Within r2SCAN+rVV10, Ga4SnSb2Te in I-42m is found to have an enthalpy of formation of -0.18 eV per atom.

Within HSE06, the gallium-gallium pair (GaGe–GaGe) in Ge (remark: shallow levels aren't counted) is found to have a minimum stable defect charge q of -2 e.

Ga5Mn2 in P4/mbm, No. 127 was studied in r²SCAN, where its width of the hyperbolic frequency range equals 0.00 eV and its mean ε2 over 800–2500 nm (interband only, no Drude term) equals 55.

HgLi2SI2 in Cmc2_1, No. 36 was studied in r2SCAN+rVV10, where its electron effective mass along [001] equals 0.64 m_0, its effective electron mass in the b direction equals 0.69 m_0 and its electron effective mass along a equals 1.3 m_0.

A neutral gallium monovacancy (VGa) (3-fold site) in Ga3Mo in P4_2/mnm, No. 136 (32-atom simulation cell) was studied in r²SCAN, where its calculated HOMO-LUMO gap equals 0.000 eV.

Within r²SCAN, hexagonal perovskite Nb4Ba5O15 is found to have a rigidity modulus of 63 GPa and an elastic modulus of 161 GPa.

Within r2SCAN+U, Co2BaSi2O7 in C2/c, No. 15 is found to have a mean Bader charge on barium atoms of 1.68 e, a mean Bader charge on cobalt atoms of 1.39 e, a mean Bader charge on silicon atoms of 3.31 e and a mean Bader charge on oxygen atoms of -1.58 e.

Within r²SCAN, the (001) facet of Al4GaCu7 in P-1, No. 2 (slab thickness = 6.3 Å) is found to have an E_vac − EF of 4.59 eV.

Within r2SCAN+rVV10, PdSr6N in C2/m, No. 12 is found to have a C11 of 46.9 GPa, a C12 of 12.2 GPa, a C13 of 17.6 GPa, a C22 of 28.4 GPa, a C23 of 7.2 GPa and a C33 of 43.9 GPa.

Within r²SCAN, the (211) facet of Co2MgO4 in Fd-3m, No. 227 (nonmagnetic calculation) (remark: may be polar) is found to have a surface energy γ of 2.39 J m⁻².

Within PBEsol, delta-Ga3Ni5 is found to have a N(E) within ~0.2 eV of EF of 0.498 states/eV per atom.

Within r²SCAN, HgCuSe2 in I-42d, No. 122 is found to have an enthalpy of formation of -0.20 eV per atom.

IrRu3Ti4 in Pmmm, No. 47 was studied in r²SCAN, where its rigidity modulus equals 112 GPa, its elastic modulus equals 291 GPa, its ν equals 0.29, its density equals 9.84 g cm⁻³, its K equals 234 GPa and its elastic anisotropy index Aᵁ equals 0.16.

Within BLYP, GaIrTiSr in F-43m, No. 216 is found to have a refractive index difference ne − no of 0.000.

HfB12 in Fm-3m, No. 225 was studied in PBEsol + spin-orbit coupling, where its ħΩ_p equals 6.6 eV, its Fermi-surface rms of the electron group velocity equals 1.15 ×10⁶ m/s, its ω_log equals 16 meV, its coupling-weighted RMS phonon energy equals 42 meV, its EPC constant λ × second moment of the phonon energy ⟨ω²⟩ equals 1200 meV² and its λ-weighted median phonon energy equals 10 meV.

a-Te–O–W–Zr (21.6 at.% Te, 69.2 at.% O, 7.7 at.% W and 1.5 at.% Zr) was studied in r2SCAN+rVV10 (remark: a learned potential made the glass), where its cv (harmonic, 100 K) equals 0.169 J/(g K), its cv (harmonic, 150 K) equals 0.236 J/(g K), its cv (harmonic, 200 K) equals 0.286 J/(g K), its cv (harmonic, 250 K) equals 0.324 J/(g K), its cv (harmonic, 300 K) equals 0.352 J/(g K) and its cv (harmonic, 400 K) equals 0.389 J/(g K).